| Compound | Symmetry | System | Functional | Volume [Å^3/atom] |
|---|---|---|---|---|
| La$_2$NiSi$_3$ | P-62m | - | r²SCAN | 21 |
| MoWCoNi$_2$Si$_4$ | C2 | at 12 GPa | BEEF-vdW | 13 |
| BiGaO3 | Cm | at 9 GPa | r2SCAN+D3(BJ)-ATM | 12 |
| Cs$_2$InSb | Amm2 | - | r2SCAN+rVV10 | 48 |
| ordered Hf0.5Ti0.5CoB3 | C2/m, No. 12 | (2+2) SL | r²SCAN | 9 |
| Pd$_9$NiAg$_2$ | P4/mmm | -3% equibiaxial strain in (001) | EAM (force field) | 15 |
| ZrTi$_2$Ni$_4$P$_4$ | Pm | - | r²SCAN | 14 |
| RbNaNb$_2$Se$_4$ | P-3m1 | - | r2SCAN+rVV10 | 22 |